At the r²SCAN level, Ac2PuO6 (Pnnm) shows a mean electron mass of 6.80 electron masses.
At the r²SCAN+rVV10 level, tetragonal BaCuAsS<sub>4</sub> (I-4, no. 82) shows a mean electron mass of 1.50 electron masses.
At the AM05 level, monoclinic Mg<sub>2</sub>LuSbO<sub>6</sub> (C2/m, no. 12) shows a mean electron mass of 0.32 electron masses.
According to MGGAC, tetragonal LiYO<sub>2</sub> (P4/nmm, no. 129) has a mean electron mass of 0.57 electron masses.